Simulation summary

rock-salt BaO [Fm-3m] was studied in vdW-DF2, where its unit cell volume (Z = 4) equals 184.4 Å³. Within DFT-HSE06, Sn3Bi2O9 [P6_3/m, hexagonal] is found to have a unit cell volume of 517.7 Å³ and a number of atoms in the cell of 28. delafossite CuFeO2 [R-3m] was studied in BEEF-vdW, where its unit cell volume (hexagonal axes) equals 142.7 Å³ and its number of atoms in the cell equals 12. Al2Fe5SiB2 [Pm, monoclinic] was studied in DFT-r2SCAN, where its unit cell volume (20 atoms) equals 202.4 Å³ and its volume per atom equals 10.12 Å³. Within N12, WBaPO6 [P312, trigonal] is found to have a unit cell volume (9 atoms) of 121.6 Å³ and a volume per atom of 13.51 Å³. Within DFT-PBEsol, Hf2ZrGeO8 [Pmm2] is found to have a unit cell volume (12 atoms) of 128.6 Å³ and a volume per atom of 10.72 Å³. InP was studied in DFT-PBEsol, where its unit cell volume equals 203.2 Å³ and its number of atoms in the cell equals 8. CdHgPbF6 [P-31c, trigonal] was studied in DFT-r2SCAN, where its unit cell volume equals 308.5 Å³ and its number of formula units Z equals 2. hexagonal Rb2GeF6 [P6_3mc, hexagonal] was studied in DFT-r2SCAN, where its unit cell volume equals 292.7 Å³, its number of formula units Z equals 2 and its volume per atom equals 16.26 Å³. YZr2Rh3 [P4/mmm] was studied in PET-OMat-S (machine-learned potential), where its unit cell volume equals 112.8 Å³ and its number of formula units Z equals 1. Within DFT-r2SCAN, GaZn3Mg4Sr2 [P-4m2, tetragonal] is found to have a unit cell volume of 244.0 Å³, a number of atoms in the cell of 10 and a volume per atom of 24.40 Å³. Within PBEsol+D3, HgCd5S5Se [P31m, trigonal] is found to have a unit cell volume (Z = 1) of 298.2 Å³. Zn2Zr5C3 [R-3m, rhombohedral] was studied in DFT-PBEsol, where its unit cell volume (hexagonal axes) equals 476.6 Å³ and its number of atoms in the cell equals 30. Within PET-OMat-S (machine-learned potential), VF2 [P42/mnm] is found to have a unit cell volume (6 atoms) of 79.39 Å³. Ga2Cs2Br3Cl3 [Fmm2, orthorhombic] was studied in DFT-PBEsol, where its unit cell volume equals 1204 Å³ and its number of formula units Z equals 4. Within AM05, CuLaSb [P6_3/mmc, hexagonal] is found to have a unit cell volume (6 atoms) of 144.2 Å³.